[DFT-PBEsol] Ba1 Hg1 K1 Sb1 (F-43m) (remark: doubtful: two programs disagree under PBEsol): extinction coefficient κ (λ = 193 nm) = 1.534